First-principles data

crystal  symmetry  functional  result
K₂Ni₃F₉  P3̄m1  r²SCAN  volume of the conventional unit cell 180.9 Å³; number of formula units Z 1; volume per atom 12.92 Å³
Zn₂SnF₆  P3̄1m  r²SCAN  volume of the conventional unit cell (Z = 1) 125.8 Å³
Sn₁₆ICl₈F₅₅  P4mm  r2SCAN+rVV10  volume of the conventional unit cell (Z = 1) 1360 Å³
Mn₃CN  Cmcm  r²SCAN  volume of the conventional unit cell 210.0 Å³; number of atoms in the cell 20; volume per atom 10.50 Å³
HfAuAl  F4̄3m  GGA-PBEsol  volume of the conventional unit cell (Z = 4) 239.7 Å³
C₁₄H₁₄O₂Se  P1̄  r2SCAN+rVV10  volume of the conventional unit cell 612.6 Å³; number of formula units Z 2
SiGeO₄  I4₁md  PBEsol+D3(BJ)  volume of the conventional unit cell 206.7 Å³; number of formula units Z 4
TmAlCO  P6₃mc  r²SCAN  volume of the conventional unit cell (8 atoms) 102.8 Å³
wurtzite SiC  -  r²SCAN  volume of the conventional unit cell (4 atoms) 41.31 Å³
orthorhombic SmCrO₃  -  r2SCAN+D3  volume of the conventional unit cell 223.6 Å³; number of atoms in the cell 20; volume per atom 11.18 Å³
CaAgAsO₄  I4̄  HSE06  volume of the conventional unit cell (14 atoms) 254.9 Å³
Pb₃HgTe₄  C2/m  r²SCAN  volume of the conventional unit cell 533.9 Å³; number of formula units Z 2
Ta₆W₅Co  Immm  PET-OMat-S (machine-learned potential)  volume of the conventional unit cell 400.4 Å³; number of formula units Z 2
VNbC₂  R3̄m  GGA-PBE  volume of the conventional unit cell (hexagonal axes, 12 atoms) 121.9 Å³; volume per atom 10.16 Å³
CdSnP2  P-4m2  r2SCAN+rVV10  volume of the conventional unit cell (Z = 1) 100.6 Å³
BaGeAs  P6̄m2  r²SCAN  volume of the conventional unit cell (Z = 1) 87.54 Å³; volume per atom 29.18 Å³